{"compound": "Ag2NiO4Pt", "space_group": "Pc, no. 7", "method": "PBE+U", "magnetic moment [μB/formula unit]": 0.00}
{"compound": "Se4Sr2Th", "space_group": "Pbam, no. 55", "method": "r2SCAN", "magnetic moment [μB/formula unit]": 0.00}
{"compound": "Tl2PbF4", "space_group": "I4/mmm", "method": "r2SCAN+rVV10", "total spin moment per formula unit [μB]": 0.00}
{"compound": "AuCl6Cs2Fe", "space_group": "I4/mmm, no. 139", "method": "r2SCAN+U+rVV10", "net moment per formula unit [μB]": 0.00}
{"compound": "Ba2Ti2SiO8", "space_group": "Pc", "method": "PBE0", "total magnetic moment [μB per formula unit]": 0.00}
{"compound": "C2PtRb2", "space_group": "P-3m1, no. 164", "method": "r2SCAN", "magnetic moment [μB per formula unit]": 0.00}
{"compound": "Fe6SnBi", "space_group": "P-6m2", "method": "r2SCAN", "remark": "another spin order may be lower", "net magnetic moment [μB per formula unit]": 15.72}
{"compound": "Sc2ZrS5", "space_group": "C2/m", "method": "r2SCAN", "total spin moment [μB/formula unit]": 0.00}